Calculated properties

| crystal | symmetry | method | remark | result |
|---|---|---|---|---|
| orthorhombic CeOsSi2 | Immm | DFT (PBE) | - | total magnetic moment per formula unit 0.19 μ_B |
| CsNb4Si4Sb4 | Cmmm | r²SCAN+rVV10 | - | total spin moment per formula unit 0.00 μB |
| rhombohedral Ce2O27W9 | R-3 | r2SCAN meta-GGA | the magnetic order is undecided | magnetic moment 1.69 μB per formula unit |
| trigonal BaBiSbSe2 | P3m1 | r2SCAN meta-GGA | - | net magnetisation 0.00 μB per formula unit |